Simulation summary

Within r²SCAN, monoclinic Sb2O5 (diantimony pentoxide) (space group C2/c) is found to have a vibrational entropy S_vib at T = 50 K of 4.9 J/(mol K), a vibrational entropy S_vib at T = 100 K of 24.5 J/(mol K), a vibrational entropy S_vib at T = 200 K of 72.8 J/(mol K), a vibrational entropy S_vib at T = 298 K of 117.6 J/(mol K), a vibrational entropy S_vib at T = 600 K of 218.4 J/(mol K) and a vibrational entropy S_vib at T = 1000 K of 302.4 J/(mol K). When it is measured, the standard entropy is 29.9 cal/(mol K) (298 K).

BaMgAsF (space group P4/nmm) was studied in r²SCAN, where its vibrational entropy S_vib at T = 50 K equals 14.4 J/(mol K), its vibrational entropy S_vib at T = 100 K equals 44.8 J/(mol K), its vibrational entropy S_vib at T = 200 K equals 96.8 J/(mol K), its vibrational entropy S_vib at T = 298 K equals 132.8 J/(mol K), its vibrational entropy S_vib at T = 600 K equals 200.0 J/(mol K) and its vibrational entropy S_vib at T = 1000 K equals 250.4 J/(mol K).

Within r2SCAN+U, La4FeGa3O12 (space group P-1) is found to have a vibrational entropy S_vib at T = 50 K of 28 J/(mol K), a vibrational entropy S_vib at T = 100 K of 108 J/(mol K), a vibrational entropy S_vib at T = 200 K of 286 J/(mol K), a vibrational entropy S_vib at T = 298 K of 434 J/(mol K), a vibrational entropy S_vib at T = 600 K of 744 J/(mol K) and a vibrational entropy S_vib at T = 1000 K of 988 J/(mol K).

monoclinic LaBiIn2Te4 (space group P2/m) was studied in r2SCAN+rVV10, where its vibrational entropy S_vib at T = 50 K equals 104.0 J/(mol K), its vibrational entropy S_vib at T = 100 K equals 216.0 J/(mol K), its vibrational entropy S_vib at T = 200 K equals 346.4 J/(mol K), its vibrational entropy S_vib at T = 298 K equals 424.8 J/(mol K), its vibrational entropy S_vib at T = 600 K equals 563.2 J/(mol K) and its vibrational entropy S_vib at T = 1000 K equals 664.8 J/(mol K).

Within r²SCAN, SrCo2Al9 (space group P6/mmm) is found to have a vibrational entropy S_vib at T = 50 K of 17 J/(mol K), a vibrational entropy S_vib at T = 100 K of 71 J/(mol K), a vibrational entropy S_vib at T = 200 K of 197 J/(mol K), a vibrational entropy S_vib at T = 298 K of 295 J/(mol K), a vibrational entropy S_vib at T = 600 K of 490 J/(mol K) and a vibrational entropy S_vib at T = 1000 K of 640 J/(mol K).

LiMnAsO4 (space group Pnma) was studied in r2SCAN+U, where its vibrational entropy S_vib at T = 50 K equals 7.7 J/(mol K), its vibrational entropy S_vib at T = 100 K equals 33.6 J/(mol K), its vibrational entropy S_vib at T = 200 K equals 91.0 J/(mol K), its vibrational entropy S_vib at T = 298 K equals 138.6 J/(mol K), its vibrational entropy S_vib at T = 600 K equals 242.2 J/(mol K) and its vibrational entropy S_vib at T = 1000 K equals 326.2 J/(mol K).

orthorhombic Sr2InGaS5 (space group Cmc2_1) was studied in r²SCAN, where its vibrational entropy S_vib at T = 50 K equals 35.1 J/(mol K), its vibrational entropy S_vib at T = 100 K equals 103.5 J/(mol K), its vibrational entropy S_vib at T = 200 K equals 216.9 J/(mol K), its vibrational entropy S_vib at T = 298 K equals 297.0 J/(mol K), its vibrational entropy S_vib at T = 600 K equals 447.3 J/(mol K) and its vibrational entropy S_vib at T = 1000 K equals 560.7 J/(mol K).

Within r2SCAN+U, orthorhombic MgFeSiO4 (space group Pnma) is found to have a vibrational entropy S_vib at T = 50 K of 3.5 J/(mol K), a vibrational entropy S_vib at T = 100 K of 19.6 J/(mol K), a vibrational entropy S_vib at T = 200 K of 65.1 J/(mol K), a vibrational entropy S_vib at T = 298 K of 107.8 J/(mol K), a vibrational entropy S_vib at T = 600 K of 206.5 J/(mol K) and a vibrational entropy S_vib at T = 1000 K of 289.1 J/(mol K).

rhombohedral La4Ce3YN8 (space group R-3m) was studied in r²SCAN, where its vibrational entropy S_vib at T = 50 K equals 34 J/(mol K), its vibrational entropy S_vib at T = 100 K equals 133 J/(mol K), its vibrational entropy S_vib at T = 200 K equals 322 J/(mol K), its vibrational entropy S_vib at T = 298 K equals 459 J/(mol K), its vibrational entropy S_vib at T = 600 K equals 725 J/(mol K) and its vibrational entropy S_vib at T = 1000 K equals 925 J/(mol K).

orthorhombic Li2C2 (lithium carbide) (space group Immm) was studied in r²SCAN, where its vibrational entropy S_vib at T = 50 K equals 1.2 J/(mol K), its vibrational entropy S_vib at T = 100 K equals 10.0 J/(mol K), its vibrational entropy S_vib at T = 200 K equals 38.8 J/(mol K), its vibrational entropy S_vib at T = 298 K equals 65.6 J/(mol K), its vibrational entropy S_vib at T = 600 K equals 123.2 J/(mol K) and its vibrational entropy S_vib at T = 1000 K equals 170.0 J/(mol K). In the lab, it shows a standard entropy of 59 J/(mol K).

CsBi2CuS4 (space group Cmc21) was studied in r2SCAN+rVV10, where its vibrational entropy S_vib at T = 50 K equals 60.8 J/(mol K), its vibrational entropy S_vib at T = 100 K equals 140.8 J/(mol K), its vibrational entropy S_vib at T = 200 K equals 253.6 J/(mol K), its vibrational entropy S_vib at T = 298 K equals 328.0 J/(mol K), its vibrational entropy S_vib at T = 600 K equals 464.0 J/(mol K) and its vibrational entropy S_vib at T = 1000 K equals 564.8 J/(mol K).

Cr2(PO4)I (space group P21/c) was studied in r2SCAN+U, where its vibrational entropy S_vib at T = 50 K equals 17.6 J/(mol K), its vibrational entropy S_vib at T = 100 K equals 54.4 J/(mol K), its vibrational entropy S_vib at T = 200 K equals 120.8 J/(mol K), its vibrational entropy S_vib at T = 298 K equals 173.6 J/(mol K), its vibrational entropy S_vib at T = 600 K equals 288.0 J/(mol K) and its vibrational entropy S_vib at T = 1000 K equals 382.4 J/(mol K).

Within r²SCAN, NbSb2 (space group C2/m) is found to have a vibrational entropy S_vib at T = 50 K of 9.0 J/(mol K), a vibrational entropy S_vib at T = 100 K of 34.2 J/(mol K), a vibrational entropy S_vib at T = 200 K of 75.6 J/(mol K), a vibrational entropy S_vib at T = 298 K of 103.5 J/(mol K), a vibrational entropy S_vib at T = 600 K of 154.2 J/(mol K) and a vibrational entropy S_vib at T = 1000 K of 192.3 J/(mol K).

cubic Zn(NO3)2 (zinc(II) nitrate) (space group Pa-3) was studied in r²SCAN, where its vibrational entropy S_vib at T = 50 K equals 16.2 J/(mol K), its vibrational entropy S_vib at T = 100 K equals 54.0 J/(mol K), its vibrational entropy S_vib at T = 200 K equals 120.6 J/(mol K), its vibrational entropy S_vib at T = 298 K equals 171.9 J/(mol K), its vibrational entropy S_vib at T = 600 K equals 284.4 J/(mol K) and its vibrational entropy S_vib at T = 1000 K equals 384.3 J/(mol K).

triclinic AgSb2F12 (silver(II) hexafluoroantimonate) (space group P-1) was studied in r2SCAN+rVV10, where its vibrational entropy S_vib at T = 50 K equals 50 J/(mol K), its vibrational entropy S_vib at T = 100 K equals 132 J/(mol K), its vibrational entropy S_vib at T = 200 K equals 278 J/(mol K), its vibrational entropy S_vib at T = 298 K equals 390 J/(mol K), its vibrational entropy S_vib at T = 600 K equals 622 J/(mol K) and its vibrational entropy S_vib at T = 1000 K equals 807 J/(mol K).

Within r2SCAN+rVV10, hexagonal BaAuAs (space group P6_3/mmc) is found to have a vibrational entropy S_vib at T = 50 K of 26.1 J/(mol K), a vibrational entropy S_vib at T = 100 K of 63.0 J/(mol K), a vibrational entropy S_vib at T = 200 K of 109.8 J/(mol K), a vibrational entropy S_vib at T = 298 K of 138.9 J/(mol K), a vibrational entropy S_vib at T = 600 K of 190.5 J/(mol K) and a vibrational entropy S_vib at T = 1000 K of 228.6 J/(mol K).

EuCoOS (space group P63mc) was studied in r²SCAN, where its vibrational entropy S_vib at T = 50 K equals 12.0 J/(mol K), its vibrational entropy S_vib at T = 100 K equals 36.8 J/(mol K), its vibrational entropy S_vib at T = 200 K equals 81.6 J/(mol K), its vibrational entropy S_vib at T = 298 K equals 115.2 J/(mol K), its vibrational entropy S_vib at T = 600 K equals 180.0 J/(mol K) and its vibrational entropy S_vib at T = 1000 K equals 230.0 J/(mol K).

Within r²SCAN, rhombohedral Sc5Ti3N8 (space group R-3m) is found to have a vibrational entropy S_vib at T = 50 K of 3 J/(mol K), a vibrational entropy S_vib at T = 100 K of 30 J/(mol K), a vibrational entropy S_vib at T = 200 K of 130 J/(mol K), a vibrational entropy S_vib at T = 298 K of 234 J/(mol K), a vibrational entropy S_vib at T = 600 K of 469 J/(mol K) and a vibrational entropy S_vib at T = 1000 K of 662 J/(mol K).

Within r2SCAN+rVV10, VWSe2S2 (space group P-6m2) is found to have a vibrational entropy S_vib at T = 50 K of 12.0 J/(mol K), a vibrational entropy S_vib at T = 100 K of 43.2 J/(mol K), a vibrational entropy S_vib at T = 200 K of 107.4 J/(mol K), a vibrational entropy S_vib at T = 298 K of 157.2 J/(mol K), a vibrational entropy S_vib at T = 600 K of 255.0 J/(mol K) and a vibrational entropy S_vib at T = 1000 K of 330.0 J/(mol K).

alpha-potassium octahydrotriborate (KB3H8) was studied in r²SCAN, where its vibrational entropy S_vib at T = 50 K equals 19 J/(mol K), its vibrational entropy S_vib at T = 100 K equals 53 J/(mol K), its vibrational entropy S_vib at T = 200 K equals 104 J/(mol K), its vibrational entropy S_vib at T = 298 K equals 146 J/(mol K), its vibrational entropy S_vib at T = 600 K equals 252 J/(mol K) and its vibrational entropy S_vib at T = 1000 K equals 361 J/(mol K).

hexagonal Ba3Fe2TiO9 (space group P6_3mc) was studied in r2SCAN+U, where its vibrational entropy S_vib at T = 50 K equals 21 J/(mol K), its vibrational entropy S_vib at T = 100 K equals 84 J/(mol K), its vibrational entropy S_vib at T = 200 K equals 218 J/(mol K), its vibrational entropy S_vib at T = 298 K equals 330 J/(mol K), its vibrational entropy S_vib at T = 600 K equals 564 J/(mol K) and its vibrational entropy S_vib at T = 1000 K equals 748 J/(mol K).

Within r2SCAN+U, MnAs2O6 (space group P-31m) is found to have a vibrational entropy S_vib at T = 50 K of 5.4 J/(mol K), a vibrational entropy S_vib at T = 100 K of 27.0 J/(mol K), a vibrational entropy S_vib at T = 200 K of 81.9 J/(mol K), a vibrational entropy S_vib at T = 298 K of 135.9 J/(mol K), a vibrational entropy S_vib at T = 600 K of 262.8 J/(mol K) and a vibrational entropy S_vib at T = 1000 K of 369.9 J/(mol K).

monoclinic Se2S (space group C2) was studied in r2SCAN+rVV10, where its vibrational entropy S_vib at T = 50 K equals 21.3 J/(mol K), its vibrational entropy S_vib at T = 100 K equals 48.0 J/(mol K), its vibrational entropy S_vib at T = 200 K equals 87.9 J/(mol K), its vibrational entropy S_vib at T = 298 K equals 114.9 J/(mol K), its vibrational entropy S_vib at T = 600 K equals 165.3 J/(mol K) and its vibrational entropy S_vib at T = 1000 K equals 203.1 J/(mol K).

monoclinic KLiSi2O5 (space group P2_1) was studied in r²SCAN, where its vibrational entropy S_vib at T = 50 K equals 13.5 J/(mol K), its vibrational entropy S_vib at T = 100 K equals 43.2 J/(mol K), its vibrational entropy S_vib at T = 200 K equals 102.6 J/(mol K), its vibrational entropy S_vib at T = 298 K equals 155.7 J/(mol K), its vibrational entropy S_vib at T = 600 K equals 277.2 J/(mol K) and its vibrational entropy S_vib at T = 1000 K equals 381.6 J/(mol K).

tetragonal Tl2HgGeTe4 (space group I-42m) was studied in r2SCAN+rVV10, where its vibrational entropy S_vib at T = 50 K equals 123.2 J/(mol K), its vibrational entropy S_vib at T = 100 K equals 228.8 J/(mol K), its vibrational entropy S_vib at T = 200 K equals 356.0 J/(mol K), its vibrational entropy S_vib at T = 298 K equals 433.6 J/(mol K), its vibrational entropy S_vib at T = 600 K equals 572.0 J/(mol K) and its vibrational entropy S_vib at T = 1000 K equals 673.6 J/(mol K).

Within r2SCAN+U, orthorhombic SrFe3(PO4)3 (space group Imma) is found to have a vibrational entropy S_vib at T = 50 K of 17 J/(mol K), a vibrational entropy S_vib at T = 100 K of 74 J/(mol K), a vibrational entropy S_vib at T = 200 K of 207 J/(mol K), a vibrational entropy S_vib at T = 298 K of 321 J/(mol K), a vibrational entropy S_vib at T = 600 K of 580 J/(mol K) and a vibrational entropy S_vib at T = 1000 K of 802 J/(mol K).

Within r2SCAN+rVV10, monoclinic Ag2CdGeTeSe3 (space group Cm) is found to have a vibrational entropy S_vib at T = 50 K of 82.4 J/(mol K), a vibrational entropy S_vib at T = 100 K of 167.2 J/(mol K), a vibrational entropy S_vib at T = 200 K of 284.0 J/(mol K), a vibrational entropy S_vib at T = 298 K of 359.2 J/(mol K), a vibrational entropy S_vib at T = 600 K of 496.0 J/(mol K) and a vibrational entropy S_vib at T = 1000 K of 597.6 J/(mol K).

cubic Ba3Ta4O12 (space group Im-3m) was studied in r²SCAN, where its vibrational entropy S_vib at T = 50 K equals 27 J/(mol K), its vibrational entropy S_vib at T = 100 K equals 103 J/(mol K), its vibrational entropy S_vib at T = 200 K equals 268 J/(mol K), its vibrational entropy S_vib at T = 298 K equals 407 J/(mol K), its vibrational entropy S_vib at T = 600 K equals 699 J/(mol K) and its vibrational entropy S_vib at T = 1000 K equals 931 J/(mol K).

Within r2SCAN+U, NiCr2GeO6 (space group R3) is found to have a vibrational entropy S_vib at T = 50 K of 3 J/(mol K), a vibrational entropy S_vib at T = 100 K of 21 J/(mol K), a vibrational entropy S_vib at T = 200 K of 81 J/(mol K), a vibrational entropy S_vib at T = 298 K of 143 J/(mol K), a vibrational entropy S_vib at T = 600 K of 287 J/(mol K) and a vibrational entropy S_vib at T = 1000 K of 407 J/(mol K).

tetragonal Hf2Pd2GaSb (space group I-42d) was studied in r²SCAN, where its vibrational entropy S_vib at T = 50 K equals 21.6 J/(mol K), its vibrational entropy S_vib at T = 100 K equals 75.0 J/(mol K), its vibrational entropy S_vib at T = 200 K equals 160.2 J/(mol K), its vibrational entropy S_vib at T = 298 K equals 216.0 J/(mol K), its vibrational entropy S_vib at T = 600 K equals 318.6 J/(mol K) and its vibrational entropy S_vib at T = 1000 K equals 394.2 J/(mol K).

monoclinic PtSe2O5 (space group C2/c) was studied in r2SCAN+rVV10, where its vibrational entropy S_vib at T = 50 K equals 20.8 J/(mol K), its vibrational entropy S_vib at T = 100 K equals 55.2 J/(mol K), its vibrational entropy S_vib at T = 200 K equals 120.0 J/(mol K), its vibrational entropy S_vib at T = 298 K equals 173.6 J/(mol K), its vibrational entropy S_vib at T = 600 K equals 292.0 J/(mol K) and its vibrational entropy S_vib at T = 1000 K equals 388.0 J/(mol K).

monoclinic Na3TaF8 (sodium octafluorotantalate) (space group C2/c) was studied in r²SCAN, where its vibrational entropy S_vib at T = 50 K equals 29 J/(mol K), its vibrational entropy S_vib at T = 100 K equals 86 J/(mol K), its vibrational entropy S_vib at T = 200 K equals 202 J/(mol K), its vibrational entropy S_vib at T = 298 K equals 295 J/(mol K), its vibrational entropy S_vib at T = 600 K equals 485 J/(mol K) and its vibrational entropy S_vib at T = 1000 K equals 634 J/(mol K).